DFT results

With HSE06@PBE, we obtain for a sheet of MoWS4 a calculated min. direct gap of 2.426 eV. Calculations on SrAuSi in P-6m2 with r2SCAN meta-GGA yield a density of 7.06 g/cc, an E_coh of 4.00 eV/atom and a N(EF) of 0.501 per eV per atom. With r2SCAN meta-GGA, we obtain for KBeF3 in P212121, orthorhombic a cell volume per atom of 14.5 Å³/atom. Calculations on VIrSi in Pnma, orthorhombic with r2SCAN meta-GGA yield a formation energy with respect to competing phases of -119 meV/atom and a N(EF) of 0.07 per eV per atom.